{"compound": "Ba2MgSb2", "space_group": "No. 36", "method": "r2SCAN+rVV10 and r2SCAN", "strongest Raman line [cm-1]": 65, "strongest Raman line percent of area": 18, "strongest Raman line efficiency [×10⁻⁹ per cm per sr]": 900, "total Raman efficiency [×10⁻⁹ per cm per sr]": 5000, "mean electronic permittivity": 8.66}